Calculated properties

Within r2SCAN+rVV10, the TiO2(101) (rutile type)/Rh(001) interface is found to have an equilibrium interface separation deq of 1.57 Å.
Sb(0001) on MgWO4(−111) (wolframite structure) was studied in r2SCAN+rVV10, where its equilibrium interface separation deq equals 2.35 Å.
Within r2SCAN+rVV10, the fluorite-type PbF2(111)/Zn(0001) interface is found to have an equilibrium interface separation deq of 2.54 Å.
Within r2SCAN+rVV10, NiAl(110) on HfC(110) (rock salt structure) is found to have an equilibrium interface separation deq of 2.07 Å.